Calculated properties

Q: What does r2SCAN+U give for Rb2CdNiF6 [Fm-3m, cubic]?
A: The highest spin moment in any atom-centred sphere is 1.75 μB.